DFT results

crystal	symmetry	method	polycrystalline transverse sound velocity [km s⁻¹]	Debye temperature (elastic) [K]
Al2Ga3In2P7	R3m, rhombohedral	PBEsol	3.316	394.1
Sc2AlGaN4	C2/m	PBEsol	5.149	790.2
BiScS2	P1, triclinic	r2SCAN	1.829	206.9
Mn2Pd2Sr2SiGe3	C2, monoclinic	PET-OMat-S (machine-learned potential)	2.711	337.8
CuNaKRbF6	F-43m, cubic	SevenNet-l3i5 (machine-learned potential)	2.515	338.0
ordered In0.25Ga0.75S	Pm, monoclinic	PET-OMAD-S (machine-learned potential)	2.121	251.9
ordered Ga0.125Al0.875Sb	P3m1, trigonal	PBEsol	2.548	274.7
Sn2In3GeSb3	R3, rhombohedral	SevenNet-l3i5 (machine-learned potential)	1.311	141.5
Pd2Sr2TeSeO12	C2, monoclinic	PBEsol	2.988	417.4
SnCsCl2Br	Cm, monoclinic	HSE06	0.945	91.91
Pb3CdS4	Pm-3m, cubic	HSE06	2.111	238.9